r²SCAN predicts that the 155Gd Mössbauer spectrum of PuNi3-type Fe₃Gd (space group No. 166) has a mean isomer shift against a source in SmPd3 of 0.15 mm/s.

r²SCAN gives the 155Gd Mössbauer spectrum of Gd₃La₁₃O₂₄ (space group No. 5) a mean isomer shift against a source in SmPd3 of 0.52 mm/s.